First-principles data

AlBaSiH [P3m1, no. 156], T = 300 K
functional: r2SCAN
a-axis phonon thermal conductivity κ$_{ph}$: 12 W/m-K
LTC along the b-axis: 12 W/m-K
κ$_{L}$ along c: 8.7 W/m-K

Ti$_{2}$Ba$_{3}$S$_{7}$ [Cmmm, no. 65]
functional: r²SCAN+rVV10
calculated smallest valence-to-conduction band separation at the same k-point: 0.15 eV

SrVO2(SeO3)F [Pbca], interstitial F, in the growth that favours it most
functional: r²SCAN with HSE06 band edges
midgap formation energy: 1.45 eV

Mn$_{2}$Ge [P6$_{3}$/mmc, no. 194], NSP calculation
functional: WC
average DOS within approximately ±0.4 eV of the Fermi level: 1.866 states/eV per atom

Fe$_{9}$NbTi$_{2}$ [R$\bar{3}$m, no. 166]
functional: r2SCAN
magnitude of e²qQ/h at the Nb site: 68.8 MHz
highest-frequency Nb NQR line: 11.5 MHz

MgHfZrAg [P4mm]
functional: r2SCAN
ΔE$_{f}$: -0.10 eV atom⁻¹

GeSe$_{2}$ [Fdd2, no. 43], F atom occupying a Se lattice site (FSe), Wyckoff site 16b, x = 0.06, y = 0.13, z = 0.67
functional: r²SCAN+rVV10 with HSE06 band edges
(0/+) CTL above the VBM: 1.29 eV
(0/+) CTL below the CBM: 1.19 eV
(-/0) CTL above the VBM: 1.38 eV
(-/0) CTL below the CBM: 1.10 eV

AlInSb$_{2}$ [P$\bar{4}$m2, no. 115], (001) plane strained biaxially by +0.8%
functional: PBEsol
strain energy: 0.862 meV per atom
average in-plane stress (σ$_{xx}$ + σ$_{yy}$)/2 (tensile > 0): 0.539 GPa

Ca2Cr3O8 [P-1]
functional: r²SCAN+U
G-modulus: 58.5 GPa
elastic modulus (E): 154 GPa
Poisson's coefficient ν: 0.32
volumetric mass density: 3.97 g cm⁻³
incompressibility K: 140 GPa
Ranganathan–Ostoja-Starzewski anisotropy index: 1.0

Cu$_{2}$Co [P2/m, no. 10]
functional: PBEsol
ΔE$_{f}$: 0.14 eV atom⁻¹

AlCuAuMn [F$\bar{4}$3m, no. 216], neutral Au on the Mn site (AuMn), 32-atom supercell, elemental reference states
functional: r2SCAN
E$_{f}$: 0.72 eV

RbSb$_{2}$ [C2/m, no. 12], p-type carriers
functional: HSE06 + spin-orbit coupling
peak thermoelectric power factor per relaxation time at 300 K: 3.6 ×10¹⁰ W/(m K² s)
peak thermoelectric power factor per relaxation time at 600 K: 9.7 ×10¹⁰ W/(m K² s)
peak thermoelectric power factor per relaxation time at 900 K: 16 ×10¹⁰ W/(m K² s)

TaTeS [P2$_{1}$/m, no. 11]
functional: r²SCAN+rVV10
G-modulus: 22 GPa
elastic modulus (E): 57 GPa

hexagonal VP(10$\bar{1}$0)/fcc Cu(111) stack, fit 2
functional: r²SCAN+rVV10
work of separation: 2.65 J/m2
smallest cross-interface atomic separation: 2.19 Å
junction contact potential: -0.0860 eV

Ir$_{2}$ZnSe$_{4}$ [Fd$\bar{3}$m, no. 227]
functional: r2SCAN
zinc electric field gradient (V$_{zz}$): 0.00 ×10²¹ V/m²
selenium electric field gradient (V$_{zz}$): 2.69 ×10²¹ V/m²
asymmetry parameter of the electric field gradient at Se: 0.00

InMnMgO$_{4}$ [P4$_{1}$22, no. 91]
functional: r²SCAN+U
mean net atomic charge of Mg from Bader analysis: 1.75 e
mean net atomic charge of Mn from Bader analysis: 1.82 e
mean net atomic charge of In from Bader analysis: 1.92 e
mean net atomic charge of O from Bader analysis: -1.38 e

orthorhombic SrNbO$_{3}$(010)/rock-salt MgO(100) stack
functional: r²SCAN+rVV10
smallest cross-interface atomic separation: 2.16 Å
interface dipole: 0.0526 eV

Zn$_{2}$Ag$_{4}$Zr$_{3}$ [Cccm, no. 66]
functional: r2SCAN
zinc electric field gradient (V$_{zz}$): 5.65 ×10²¹ V/m²
asymmetry parameter of the electric field gradient at Zn: 0.29
magnitude of e²qQ/h at the Zn site: 16.7 MHz
highest-frequency Zn NQR line: 4.92 MHz

MgPd/6H-SiC(0001) Schottky contact
functional: r2SCAN
interface energy per unit area: 1.71 J/m2

Os$_{2}$AcTl$_{3}$O$_{9}$ [P$\bar{3}$m1, no. 164]
functional: r2SCAN
intraband plasma frequency: 1.53 eV
square root of the mean-square Fermi velocity: 1.73 ×10⁵ m/s
electrical resistivity times electron MFP: 38.9 ×10⁻¹⁶ Ω m²
ω$_{p}$,min: 0.97 eV
maximum plasma frequency: 1.75 eV
resistivity–mean free path product along the best axis: 30.7 ×10⁻¹⁶ Ω m²

Ir$_{2}$LaAsSi [I4mm, no. 107]
functional: WC
ΔE$_{f}$: -0.88 eV atom⁻¹

TiCr$_{4}$Se$_{8}$ [P$\bar{3}$m1, no. 164], Bi atom occupying a Se lattice site (BiSe) (4-fold site), substituted fraction x = 1/16
functional: r2SCAN
length of lattice vector a: 7.312 Å
c-axis lattice parameter: 5.960 Å
average distance from the dopant site to its 4 nearest neighbors: 2.906 Å
relative change in volume per atom: 1.249 %

CoSnP$_{2}$O$_{8}$ [P2$_{1}$/m, no. 11]
functional: r²SCAN+U shifted to the HSE06 gap
long-wavelength refractive index: 1.73
electronic part of the relative permittivity (ε$_{el}$): 2.98
n(589 nm): 1.75
long-wavelength birefringence: 0.018
optical birefringence at 589 nm: 0.018
Abbe value: 50

ScGd$_{3}$S [Pm$\bar{3}$m, no. 221]
functional: sX-LDA
maximum spin magnetic moment on a single atom: 7.189 Bohr magnetons